Within r2SCAN+rVV10, MgAl2O4(100) with a TiAlN2(001) [rock salt (100)] overlayer is found to have a d_min (film–substrate) of 1.86 Å.
Within AM05, trigonal sodium lithium rhodium hydride Na2LiRhH6 (space group P-3m1) (-0.8% biaxial strain in the (0001) plane) is found to have a V/N of 11.6 Å^3/atom.
Within r2SCAN+rVV10, monoclinic barium lanthanum sulfide BaLa5S6 (space group C2/m) is found to have an absorption cross section per unit volume of a small sphere in water from 400 to 700 nm of 34 μm²/μm³ and an absorption cross section per unit volume of a small sphere in water from 700 to 1350 nm of 24 μm²/μm³.
Within r2SCAN, LiSrHg2F8 (space group P-1) is found to have a magnetic moment of 0.08 μB/atom.
Within r2SCAN with HSE06 band edges, La on Sr's site in SrY2S4 (space group Pnma) (in the growth that favours it most) is found to have a formation energy at the VBM for charge state +1 of -2.40 eV and a formation energy at the VBM for charge state 0 of 0.33 eV.
Within r2SCAN, the (130) surface of DyHf4N6 (space group Cmcm) is found to have a surface energy γ of 1.70 J/m2.
A random solid solution of Sn0.952Cr0.048Se2 (space group P-3m1) was studied in r2SCAN+rVV10, where its mean nearest-neighbour Sn–Se distance equals 2.71 Å and its mean nearest-neighbour Cr–Se distance equals 2.57 Å.
BaSrTaN3 (space group C2/c) was studied in r2SCAN (remark: elastically unstable), where its 44 component of the elastic stiffness tensor in Voigt notation equals 23.0 GPa, its 55 component of the elastic stiffness tensor in Voigt notation equals 50.4 GPa, its 66 component of the elastic stiffness tensor in Voigt notation equals 8.2 GPa, its 15 component of the elastic stiffness tensor in Voigt notation equals -23.5 GPa, its 25 component of the elastic stiffness tensor in Voigt notation equals -6.1 GPa and its 35 component of the elastic stiffness tensor in Voigt notation equals -37.1 GPa.